Simulation summary

crystal, space group, case, functional, result
ZrNbCN, "P4mm, No. 99", -, r2SCAN meta-GGA, formation energy from the elements -1.21 eV atom⁻¹
BaTi2O5, Pnma, -, r2SCAN meta-GGA, constant-volume specific heat capacity at 298 K 0.487 J/g·K
Ba3AsN, Pm-3m, -, r2SCAN+rVV10, VB1–VB2 splitting 0.00 eV
Cs8PaO6 (cesium protactinium oxide), "R-3, No. 148", -, r2SCAN+rVV10, net magnetization 0.05 μ_B/atom
CuMg2GaSe4 (copper magnesium gallium selenide), "I-42m, No. 121", mobile electrons, r2SCAN with spin–orbit coupling, maximum power factor divided by relaxation time at room temperature with a Seebeck coefficient magnitude of at least 100 μV/K 1.6 ×10¹⁰ W/(m K² s); maximum power factor divided by relaxation time at 600 K with a Seebeck coefficient magnitude of at least 100 μV/K 4.5 ×10¹⁰ W/(m K² s); maximum power factor divided by relaxation time at 900 K with a Seebeck coefficient magnitude of at least 100 μV/K 17 ×10¹⁰ W/(m K² s)
Ti-Ta-Ni-Au compound TiTaNiAu, "P4mm, No. 99", -, DFT (PBEsol), lowest Γ-point phonon frequency excluding acoustic modes (imaginary reported as negative) 110.7 1/cm; phonon-limited in-plane resistivity ρ_ab at room temperature 11.99 micro-ohm cm; phonon resistivity ρ_ph parallel to c at room temperature 22.21 micro-ohm cm; e-ph coupling constant 0.232; electron MFP at room temperature 9.144 nm
C15 NaPt2, -, -, r2SCAN meta-GGA, N(E_F) with SOC 0.41 per eV per atom; cohesion energy calculated with SO coupling 4.19 eV atom⁻¹
Y3ScO6, R-3, -, G0W0+BSE, binding energy of the lowest Q = 0 exciton 0.789 eV; lowest bright exciton energy 5.965 eV; n(589 nm) with excitonic effects 1.937